First-principles data

1. BaSrSnS4 (P21/m): PBEsol unit cell volume 384.6 Å³, number of atoms in the cell 14
2. Ba-Ag-Al compound BaAgAl6 (P4/mmm): r2SCAN+SOC unit cell volume 172.4 Å³, number of atoms in the cell 8, volume per atom 21.55 Å³
3. Mg5Ga2O8 (magnesium gallium oxide) (Immm): HSE06 unit cell volume 291.6 Å³, number of atoms in the cell 30
4. Ti-Ir compound Ti3Ir (Immm): PBEsol unit cell volume 121.3 Å³, number of atoms in the cell 8
5. Co3PdFe (Cmcm): EAM (force field) unit cell volume 239.9 Å³, number of formula units Z 4, volume per atom 11.99 Å³
6. Mg2Mo3C (P4132): PBEsol unit cell volume 337.9 Å³, number of atoms in the cell 24
7. Si: LDA unit cell volume (8 atoms) 159.5 Å³
8. Cu2FeI4 (I-42m): r2SCAN unit cell volume 441.7 Å³, number of atoms in the cell 14